DFT results

When Cd4HgSTe4 (space group #160) is calculated with DFT (r2SCAN), the softest optical mode frequency at q = 0 (negative if unstable) is 17.96 cm-1, the mean phonon thermal conductivity κph at a temperature of 300 K is 1.545 W/(m K), the κL (⊥ c, 300 K) is 1.746 W/(m K) and the mean κ_lat of the monoisotopic crystal at T = 300 K is 1.557 W/(m K). When Zr2Al (space group P-62m) is calculated with DFT (r2SCAN), the softest optical mode frequency at q = 0 (negative if unstable) is 140.0 cm-1.